Task: estimate the r2SCAN shifted to the HSE06 gap result for monoclinic Rb₂S₂O₃·H₂O (C2/m, monoclinic).
Answer: index of refraction for b-polarized light (589 nm) 1.63, refractive index at 589 nm in a direction 3° from the a axis 1.67 and RI at 589 nm (close to the ab-plane normal) 1.76

Q: What does r2SCAN+rVV10 shifted to the HSE06 gap give for monoclinic SnCrNaSe₄ (Pm, monoclinic)?
A: The RI at 589 nm (close to the ab-plane normal) is 2.92, the index of refraction for b-polarized light (589 nm) is 3.40 and the refractive index at 589 nm in a direction 6° from the a axis is 3.42.

Task: estimate the r2SCAN shifted to the HSE06 gap result for monoclinic ThLi₂Rb₂O₄ (C2/m, monoclinic).
Answer: RI at 589 nm (close to the ab-plane normal) 1.78, refractive index at 589 nm in a direction 8° from the a axis 1.81 and index of refraction for b-polarized light (589 nm) 1.83

Task: estimate the r2SCAN+rVV10 shifted to the HSE06 gap result for triclinic CuAg₂SrCl₆ (P1, triclinic).
Answer: refractive index at 589 nm in a direction 29° from the a axis 0.53, refractive index (589 nm, 16° from c) 1.67 and index of refraction at 589 nm along a principal axis tilted 54° from b 1.85

Task: estimate the r2SCAN+rVV10 shifted to the HSE06 gap result for trigonal CeNa₂N₂ (P3̄m1, trigonal).
Answer: real part of the refractive index at 589 nm with the electric field perpendicular to c 2.89 and nc(589 nm) 2.51

Q: What does r2SCAN shifted to the HSE06 gap give for monoclinic IrK₂Te₃O₁₂ (C2/m, monoclinic)?
A: The RI at 589 nm (close to the ab-plane normal) is 2.01, the index of refraction for b-polarized light (589 nm) is 2.22 and the refractive index at 589 nm in a direction 9° from the a axis is 2.41.

Task: estimate the r2SCAN shifted to the HSE06 gap result for hexagonal LuHS (P6̄m2, hexagonal).
Answer: real part of the refractive index at 589 nm with the electric field perpendicular to c 2.82 and nc(589 nm) 2.77

Task: estimate the r2SCAN+rVV10 shifted to the HSE06 gap result for tetragonal InK₃Br₄ (I4/mmm, tetragonal).
Answer: real part of the refractive index at 589 nm with the electric field perpendicular to c 1.99 and nc(589 nm) 1.86

Q: What does r2SCAN+U shifted to the HSE06 gap give for monoclinic Fe₂P₂O₇ (iron(II) pyrophosphate) (C2/m, monoclinic)?
A: The refractive index (589 nm, 11° from c) is 1.49, the refractive index at 589 nm in a direction 23° from the a axis is 1.52 and the index of refraction at 589 nm along a principal axis tilted 5° from b is 1.53.

Q: What does r2SCAN+rVV10 shifted to the HSE06 gap give for monoclinic Tl₃Sb₂AsTe₆ (C2/m, monoclinic)?
A: The refractive index at 589 nm in a direction 35° from the a axis is 5.74, the index of refraction for b-polarized light (589 nm) is 5.93 and the refractive index (589 nm, 53° from c) is 5.80.

Q: What does r2SCAN+rVV10 shifted to the HSE06 gap give for rhombohedral CsCl₃ (R3̄m, rhombohedral)?
A: The real part of the refractive index at 589 nm with the electric field perpendicular to c is 1.62 and the nc(589 nm) is 2.68.

Task: estimate the r2SCAN shifted to the HSE06 gap result for orthorhombic Cu₃Tm₂KSe₅ (Cmcm, orthorhombic).
Answer: na(589 nm) 2.96, index of refraction for b-polarized light (589 nm) 2.95 and nc(589 nm) 3.16

Task: estimate the r2SCAN shifted to the HSE06 gap result for tetragonal Fr₃NaO₈ (I4̄2m, tetragonal).
Answer: real part of the refractive index at 589 nm with the electric field perpendicular to c 1.60 and nc(589 nm) 1.63

Task: estimate the r2SCAN+U shifted to the HSE06 gap result for Sr4CoMn2O9 (P1).
Answer: refractive index at 589 nm nearly normal to the ac plane 2.11, refractive index (589 nm, 3° from c) 2.11 and na(589 nm) 2.24

Task: estimate the r2SCAN shifted to the HSE06 gap result for hexagonal Ba₃RhC₃N₃ (P6₃/m, hexagonal).
Answer: real part of the refractive index at 589 nm with the electric field perpendicular to c 4.54 and nc(589 nm) 3.00

Task: estimate the r2SCAN shifted to the HSE06 gap + SOC result for monoclinic Bi₂Sr₆AsN (P2₁/c, monoclinic).
Answer: index of refraction for b-polarized light (589 nm) 3.65, refractive index at 589 nm in a direction 53° from the a axis 3.67 and refractive index (589 nm, 18° from c) 3.75

Task: estimate the r2SCAN shifted to the HSE06 gap result for trigonal Mo₂GaAgO₈ (P3̄m1, trigonal).
Answer: real part of the refractive index at 589 nm with the electric field perpendicular to c 2.02 and nc(589 nm) 2.04

Task: estimate the r2SCAN+rVV10 shifted to the HSE06 gap result for CaCeAg2Br8 (P2/m).
Answer: refractive index (589 nm, 40° from c) 1.33, index of refraction for b-polarized light (589 nm) 2.14 and refractive index at 589 nm in a direction 37° from the a axis 2.60

Task: estimate the r2SCAN+rVV10 shifted to the HSE06 gap result for triclinic C₁₆H₁₁Cl₄CsO₆ (P1̄, triclinic).
Answer: refractive index at 589 nm in a direction 45° from the a axis 1.50, index of refraction at 589 nm along a principal axis tilted 45° from b 1.83 and refractive index (589 nm, 43° from c) 1.91

Q: What does r2SCAN+rVV10 shifted to the HSE06 gap give for triclinic C₁₄H₁₇N₅OS₂Zn (P1̄, triclinic)?
A: The index of refraction at 589 nm along a principal axis tilted 31° from b is 1.76, the refractive index at 589 nm in a direction 42° from the a axis is 1.84 and the refractive index (589 nm, 26° from c) is 1.91.

Q: What does r2SCAN+rVV10 shifted to the HSE06 gap give for orthorhombic SbSeCl (Pnma, orthorhombic)?
A: The na(589 nm) is 3.16, the index of refraction for b-polarized light (589 nm) is 3.48 and the nc(589 nm) is 3.04.

Task: estimate the r2SCAN+rVV10 shifted to the HSE06 gap result for orthorhombic GaInSeS₂ (Cmc2₁, orthorhombic).
Answer: na(589 nm) 2.77, index of refraction for b-polarized light (589 nm) 2.70 and nc(589 nm) 2.79

Task: estimate the r2SCAN shifted to the HSE06 gap result for wurtz-stannite CdLi₂GeS₄.
Answer: na(589 nm) 2.26, index of refraction for b-polarized light (589 nm) 2.23 and nc(589 nm) 2.25

Q: What does r2SCAN+rVV10 shifted to the HSE06 gap give for monoclinic AlIn₂AsSe₃ (Cm, monoclinic)?
A: The index of refraction for b-polarized light (589 nm) is 2.88, the na(589 nm) is 2.97 and the n(589 nm, E ⊥ ab) is 3.16.